RhSrBaP (Amm2)
functional: r²SCAN+rVV10
conventional cell volume (8 atoms): 212.2 Å³

FeSrO$_{2}$F (Ima2)
functional: r²SCAN+U
conventional cell volume: 249.8 Å³
number of atoms in the cell: 20

Lu4Pb2C (I4/mmm)
functional: r²SCAN
conventional cell volume (14 atoms): 341.0 Å³

FeSeS (P213)
functional: r²SCAN
conventional cell volume (Z = 4): 174.5 Å³

ditungsten carbide (P$\bar{3}$1m)
functional: r²SCAN+SOC
conventional cell volume: 112.1 Å³
number of formula units Z: 3
volume per atom: 12.46 Å³

aluminum antimonide (P4$_{2}$/mnm)
functional: LDA
conventional cell volume: 238.9 Å³
number of formula units Z: 4

AlSc$_{3}$Se$_{3}$S$_{3}$ (R3)
functional: HSE
conventional cell volume (hexagonal axes): 649.8 Å³
number of formula units Z: 3

titanium monosilicide (Cmmm)
functional: r²SCAN
conventional cell volume (Z = 2): 57.49 Å³
volume per atom: 14.37 Å³

Al$_{2}$Cs$_{2}$SO$_{3}$ (R$\bar{3}$m)
functional: SevenNet-0 (machine-learned potential)
conventional cell volume (hexagonal axes, 24 atoms): 503.8 Å³

arsenic triiodide (R$\bar{3}$)
functional: B3LYP
remark: it relaxed far from the starting structure
conventional cell volume (hexagonal axes, Z = 6): 1998 Å³

W$_{7}$Ta$_{2}$ (P$\bar{3}$m1)
functional: r²SCAN-L
conventional cell volume: 148.2 Å³
number of atoms in the cell: 9

CdPd$_{6}$V (P4/mmm)
functional: r²SCAN
conventional cell volume (Z = 1): 121.1 Å³

GaFe$_{5}$Ge$_{2}$ (Cmcm)
functional: r²SCAN
conventional cell volume (32 atoms): 415.0 Å³

MoTa$_{2}$H$_{2}$ (C2)
functional: r²SCAN
conventional cell volume (Z = 2): 113.3 Å³

AlYN$_{2}$ (R$\bar{3}$m)
functional: RPBE
conventional cell volume (hexagonal axes): 141.3 Å³
number of atoms in the cell: 12

VTiTaN$_{3}$ (P$\bar{6}$)
functional: GGA-PBEsol
conventional cell volume (Z = 1): 61.26 Å³
volume per atom: 10.21 Å³